harmonic phonons in HSE06 (as a correction to r²SCAN's) run on CuKS (space group Pnma, #62), element: Cu finished: high-to-low edge ratio of the lowest-lying vibrational band gap with the HSE06 hybrid functional (1 for a gapless spectrum) = 1.35, ZPE (HSE06) = 28.8 meV/atom, vibrational contribution to the entropy at T = 298 K at the HSE06 level = 117.0 J/(mol K), heat capacity at 298 K in the harmonic approximation (HSE06) = 70.2 J/(mol K), average vibrational frequency of Cu (HSE06) = 135 1/cm, Cu mean force constant ⟨F⟩ from HSE06 = 115 N/m
harmonic phonons in HSE06 (as a correction to r²SCAN's) run on chalcopyrite GaCuS2, element: Cu finished: high-to-low edge ratio of the lowest-lying vibrational band gap with the HSE06 hybrid functional (1 for a gapless spectrum) = 1.22, ZPE (HSE06) = 40.2 meV/atom, vibrational contribution to the entropy at T = 298 K at the HSE06 level = 118.0 J/(mol K), heat capacity at 298 K in the harmonic approximation (HSE06) = 89.6 J/(mol K), average vibrational frequency of Cu (HSE06) = 113 1/cm, Cu mean force constant ⟨F⟩ from HSE06 = 60 N/m [measured: heat capacity 89.2 J/(mol K) (single crystal)]